h-BN [P63/mmc] by GFN1-xTB (tight binding) → unit cell volume (4 atoms) 36.76 Å³